Computed values

| Formula | Space group | System | Theory | Result |
|---|---|---|---|---|
| L12 Pd₃Mn | - | - | r2SCAN meta-GGA | Mn 3d partial density of states at the Fermi level per eV per Mn atom 0.17; Pd 4d partial density of states at the Fermi level per eV per Pd atom 0.83 |
| rhombohedral Pt₂RbS₃ | R3̄m | S-site vacancy (V_{S}) | r²SCAN with HSE06 band edges | E(2+/1+) - E_VBM 0.25 eV; E_CBM - E(2+/1+) 1.92 eV; E(1+/0) - E_VBM 0.57 eV; E_CBM - E(1+/0) 1.60 eV; E(0/1−) - E_VBM 1.91 eV; E_CBM - E(0/1−) 0.26 eV |
| Cu4Pt | C2/m | - | SevenNet-l3i5 (machine-learned potential) | bulk modulus 167 GPa |
| tetragonal CuNi₆Fe | P4/mmm | - | r2SCAN meta-GGA | intensity reflection coefficient at 450 nm 66 %; intensity reflection coefficient at 550 nm 67 %; intensity reflection coefficient at 633 nm 70 %; intensity reflection coefficient at 650 nm 70 % |
| tetragonal SnPtMg₂Sr | I4mm | - | r2SCAN meta-GGA | modulus of the magnesium nuclear quadrupole coupling e²Qq/h 5.63 MHz; highest zero-field quadrupole resonance frequency of the Mg nuclei 1.69 MHz; electric field gradient (EFG) Vzz at tin nuclei 6.08 ×10²¹ V/m²; ηQ(Sn) 0.00 |
| tetragonal Rh₄NiNb₄ | I4/mmm | - | r2SCAN meta-GGA | modulus of the nickel nuclear quadrupole coupling e²Qq/h 1.41 MHz; highest zero-field quadrupole resonance frequency of the Ni nuclei 0.705 MHz; electric field gradient (EFG) Vzz at rhodium nuclei -4.24 ×10²¹ V/m²; ηQ(Rh) 0.30 |
| Sc2ZrGaC | P4/mmm | - | r2SCAN meta-GGA | absorption cross section per unit volume of a small sphere in water from 400 to 700 nm 9.2 μm²/μm³; absorption cross section per unit volume of a small sphere in water from 700 to 1350 nm 2.2 μm²/μm³ |
| rhombohedral La₄C₂S | R3̄m | - | r²SCAN+rVV10 | volume 26 Å^3/atom |